Simulation summary

Ti₆IrAu (Pm3̄) / r2SCAN meta-GGA / wavelength at the reflectance minimum 410 nm / reflectivity at the dip 43 %